| crystal | space group | case | method | volume [Å³/atom] |
|---|---|---|---|---|
| Ba2Y2Ge2O | I4/mmm | - | MACE-MPA-0+D3(BJ) (machine-learned potential) | 26.8 |
| ordered Ga1.5Al0.5NP | Cmm2 | - | PET-OMat-S (machine-learned potential) | 15.7 |
| FeRh2In | P4/mmm | uniaxially strained by -3% along [100] | r2SCAN | 14.9 |
| Sc3CoRu2 | Cmmm | - | r2SCAN | 16.1 |